tetragonal Cu₄HgO₅ (I4/m) / GGA-PBEsol / cell volume V (Z = 2) 206.7 Å³
tetragonal BiOBr (P4/nmm) / GGA-PBEsol / unit-cell volume (6 atoms) 125.9 Å³ / volume per atom 20.98 Å³
WMo2S2Se4 (Cm) / GFN1-xTB (tight binding) / unit-cell volume 335.4 Å³ / number of atoms in the cell 18 / volume per atom 18.63 Å³
trigonal CoCuSn₂ (P3̄m1) / vdW-DF / volume of the conventional unit cell 77.68 Å³ / number of formula units Z 1
rhombohedral KNa₂TlBr₄ (R3̄m) / r²SCAN+rVV10 / unit cell volume (hexagonal axes) 726.7 Å³ / number of atoms in the cell 24
tetragonal Ti₆MoWCo₄ (I4/mmm) / r²SCAN / volume of the conventional unit cell (24 atoms) 333.6 Å³
cubic Lu₂SnSe₄ (Fd3̄m) / r²SCAN+rVV10 / cell volume V 1645 Å³ / number of formula units Z 8 / volume per atom 29.38 Å³
cubic Ca₂NiSn₆ (Fm3̄m) / r²SCAN / unit cell volume 911.9 Å³ / number of formula units Z 4
rhombohedral LaScP₂ (R3̄m) / WC / unit cell volume (hexagonal axes) 266.4 Å³ / number of formula units Z 3
Mo2RuCu (Cmmm) / r²SCAN+D3(BJ) / cell volume V 111.1 Å³ / number of atoms in the cell 8 / volume per atom 13.89 Å³
orthorhombic Sr₂LuMn₃O₇ (Pmmm) / PBE+U / unit cell volume 176.9 Å³ / number of formula units Z 1
triclinic Be₂AlVO₆ (P1̄) / r²SCAN / unit cell volume 168.6 Å³ / number of atoms in the cell 20 / volume per atom 8.430 Å³
orthorhombic NaLaHf₂Te₆ (Amm2) / GGA-PBE / unit cell volume 724.5 Å³ / number of formula units Z 2
monoclinic C₆H₁₀Cl₂CuN₁₄ (P2₁/c) / r²SCAN+rVV10 / cell volume V (Z = 2) 706.2 Å³
Ta5S2 (I4/mmm) / r²SCAN+rVV10 / cell volume 237.7 Å³ / number of formula units Z 2
trigonal Yb₂Ta₆C₇ (P3̄m1) / r²SCAN / cell volume (15 atoms) 190.8 Å³
hexagonal HfTa₅N₆ (P6̄m2) / MACE-MPA-0 (machine-learned potential) / unit cell volume 130.4 Å³ / number of atoms in the cell 12
tetragonal LaPt₂Si₂ (I4/mmm) / r²SCAN / conventional cell volume (Z = 2) 183.6 Å³ / volume per atom 18.36 Å³
Mg2AlBiO6 (R3) / GGA-PBEsol / unit cell volume (hexagonal axes) 319.8 Å³ / number of formula units Z 3
monoclinic HgCd₂SSe₂ (Cm) / r²SCAN / unit cell volume (Z = 2) 334.3 Å³
triclinic BaIrO₄ (P1̄) / r²SCAN / unit cell volume 197.4 Å³ / number of atoms in the cell 12
CaAg2(CO3)2 (R-3) / r²SCAN / cell volume V (hexagonal axes) 412.8 Å³ / number of formula units Z 3
monoclinic WZrSi₂ (P2₁/m) / GGA-PBEsol / conventional cell volume 124.6 Å³ / number of formula units Z 2
trigonal AlIn₂Si₃C₃N₃ (P31m) / HSE / cell volume V (Z = 1) 140.8 Å³ / volume per atom 11.74 Å³